{"formula": "Sr12RhPd6", "sg": "R-3", "xc": "r²SCAN", "first-neighbor distance r(Sr–Rh) [angstrom]": 2.90, "first-neighbor distance r(Sr–Pd) [angstrom]": 2.99}
{"formula": "tetragonal NaCuO", "sg": "I4/mmm, tetragonal", "xc": "r²SCAN", "total (electronic + ionic) dielectric constant": 6.4}
{"formula": "orthorhombic Ti₄Mo₃Pt", "sg": "Pmmm, orthorhombic", "xc": "r²SCAN", "Bader volume averaged over Ti sites [Å³]": 10.1, "Bader volume averaged over Mo sites [Å³]": 20.4, "Bader volume averaged over Pt sites [Å³]": 23.0}
{"formula": "monoclinic Y₃Cu₃Si", "sg": "C2/m, monoclinic", "xc": "r²SCAN", "imaginary part of the interband dielectric function at 3 eV": 8.1, "imaginary part of the interband dielectric function at 5 eV": 6.8}
{"formula": "MnZn", "sg": "P4/mmm", "case": "on the lattice of MnAl", "xc": "r²SCAN", "DOS near EF (about ±0.2 eV) [states/eV per atom]": 0.656, "mean Fermi velocity ⟨vF⟩ [10⁵ m/s]": 4.212, "spin polarization near EF [%]": -49.85, "modulus of rigidity (Hill average) [GPa]": 59.09, "E_VRH [GPa]": 125.8, "C11 [GPa]": 133.4}
{"formula": "FePdBr7", "sg": "Pc", "xc": "r²SCAN+U+rVV10", "V/N [Å3/atom]": 30.7}
{"formula": "CaMg2Pd3", "sg": "P4/mmm", "case": "on the lattice of CaMg2Ag3", "xc": "MACE-MPA-0 (machine-learned potential)", "lowest zone-center optical phonon frequency (negative if imaginary) [1/cm]": 50.45}
{"formula": "Si2Se", "sg": "Cmcm", "xc": "HSE06+D3", "V/N [Å3/atom]": 22.0}
{"formula": "monoclinic BaPt₂In₃", "sg": "C2/m, monoclinic", "xc": "r²SCAN", "N_5d(EF) of Ba in states/(eV·Ba atom)": 0.38, "N_5d(EF) of Pt in states/(eV·Pt atom)": 0.21, "N_5s(EF) of In in states/(eV·In atom)": 0.057, "N_5p(EF) of In in states/(eV·In atom)": 0.37}
{"formula": "trigonal Cs₂TiMo₃O₁₂", "sg": "P321, trigonal", "xc": "r²SCAN", "V/N [Å3/atom]": 21.4}
{"formula": "orthorhombic NbPdSe₅", "sg": "Cmcm, orthorhombic", "xc": "r²SCAN+rVV10", "average interband contribution to Im(ε) in the 800–2500 nm range": 23}
{"formula": "tetragonal Sr₂ZnGa₃Al₄", "sg": "P4̄m2, tetragonal", "xc": "r²SCAN", "DOS near EF (about ±0.4 eV) [states/eV per atom]": 0.225}
{"formula": "rhombohedral NaAg₂SbBr₆", "sg": "R3, rhombohedral", "case": "neutral missing bromine atom (v_Br) (site 1 of 2), 30-atom simulation cell", "xc": "GGA-PBEsol", "remark": "doubtful", "calculated widest gap in the density of states around EF [eV]": 0.782}
{"formula": "P21/c Sr2B2O5(001) on R-3m Sr3V2O8(01-12)", "xc": "r²SCAN+rVV10 with HSE06 band edges", "valence band offset (Sr₂B₂O₅ relative to Sr₃V₂O₈) [eV]": -0.05, "conduction band offset (Sr₂B₂O₅ relative to Sr₃V₂O₈) [eV]": 0.88}
{"formula": "orthorhombic LaGeS₃", "sg": "Pna2₁, orthorhombic", "xc": "r²SCAN", "Bader volume averaged over La sites [Å³]": 21.0, "Bader volume averaged over Ge sites [Å³]": 14.2, "Bader volume averaged over S sites [Å³]": 26.5}
{"formula": "orthorhombic mercury(II) iodide (HgI₂)", "sg": "Cmc2₁, orthorhombic", "xc": "r²SCAN+rVV10", "heat of formation [eV/atom]": -0.33, "experiment": "formation enthalpy -102.9 kJ/mol (yellow, 298 K)"}
{"formula": "orthorhombic ZnSiAsP", "sg": "I2₁2₁2₁, orthorhombic", "case": "neutral missing zinc atom (v_Zn), zinc chemical potential at its upper limit", "xc": "r²SCAN", "formation energy E_f [eV]": 3.00}
{"formula": "tetragonal CuAl₃P₂Se₂", "sg": "P4̄m2, tetragonal", "case": "aluminum-site silicon (Si_Al), 1d site at (0, 0, 0.5)", "xc": "r²SCAN with HSE06 band edges", "remark": "further charges may be stable", "no. of unpaired electrons for defect charge +1": 0.00, "no. of unpaired electrons for defect charge 0": 1}
{"formula": "monoclinic bismuth manganese trioxide", "sg": "C2/c, monoclinic", "case": "(001)-oriented surface, terminated by a half layer of Mn, with O beneath", "xc": "r²SCAN", "work function [eV]": 3.48}
{"formula": "tetragonal Ti₂Co₄GaAl", "sg": "I4̄m2, tetragonal", "xc": "GGA-PBEsol", "heat of formation [eV/atom]": -0.51}
{"formula": "hexagonal Sc₃IrGa₃Sn₂", "sg": "P6̄2m, hexagonal", "xc": "r²SCAN", "lightness (L*)": 76, "a* (CIELAB colour)": 3, "CIELAB b* (+ yellow, − blue)": -5, "C* value in CIELAB color space": 6}
{"formula": "hexagonal Ba₅In₆", "sg": "P6̄m2, hexagonal", "xc": "r²SCAN", "d ln M/d ln V": 2.22, "incompressibility K [GPa]": 26.8}
{"formula": "Na (110) deposited on InSe (0001) [P6₃/mmc]", "xc": "r²SCAN+rVV10", "remark": "this method failed a lab check: work of separation", "work of interfacial separation [J m⁻²]": 0.52}
{"formula": "orthorhombic HgZn₂S₃", "sg": "Fdd2, orthorhombic", "case": "missing sulfur atom (v_S), Wyckoff site 16b, x = 0.02, y = 0.42, z = 0.62", "xc": "DD-RSH-CAM", "remark": "further charges may be stable", "transition level (0/2+) above Ev [eV]": 1.25, "transition level (0/2+) below Ec [eV]": 1.36}